DFT results

Q: What does r2SCAN+rVV10 give for SnCdP2 chalcopyrite?
A: The unit-cell volume (Z = 4) is 403.2 Å³.

Task: estimate the HSE06+D3(BJ) result for NbSSe in P3m1.
Answer: unit-cell volume (Z = 4) 232.8 Å³ and volume per atom 19.40 Å³

Q: What does PET-MAD-S 1.6 (machine-learned potential) give for Ga2AsSb in P3m1?
A: The unit cell volume is 103.4 Å³ and the number of formula units Z is 1.

Q: What does r²SCAN give for LaRhZn in Pnma?
A: The cell volume V is 246.1 Å³ and the number of atoms in the cell is 12.

Task: estimate the r²SCAN result for the niobium molybdenum nitride NbMo3N4 in P2/m.
Answer: unit cell volume 81.60 Å³ and number of formula units Z 1

Task: estimate the CAM-B3LYP result for the calcium gold phosphide CaAuP in Cmcm.
Answer: cell volume V 253.8 Å³ and number of atoms in the cell 12

Task: estimate the LDA result for alpha-MgH2.
Answer: cell volume V (Z = 2) 58.24 Å³

Task: estimate the MACE-MPA-0 (machine-learned potential) result for the yttrium titanium gold germanide YTiAu2Ge2 in P3m1.
Answer: volume of the unit cell 116.5 Å³ and number of formula units Z 1

Q: What does r²SCAN give for Sr4SbBr5 in C2/m?
A: The unit cell volume is 773.6 Å³, the number of atoms in the cell is 20 and the volume per atom is 38.68 Å³.

Task: estimate the WC result for GaAlS2Te in Cc.
Answer: unit cell volume 502.9 Å³, number of atoms in the cell 20 and volume per atom 25.14 Å³

Task: estimate the HSE06 result for the calcium hafnium nitride CaHfN2 in R-3m.
Answer: cell volume (hexagonal axes, 12 atoms) 155.9 Å³ and volume per atom 12.99 Å³

Q: What does PET-MAD-S 1.6 (machine-learned potential) give for the rhenium nitride Re3N in P-6m2?
A: The unit cell volume is 48.80 Å³, the number of formula units Z is 1 and the volume per atom is 12.20 Å³.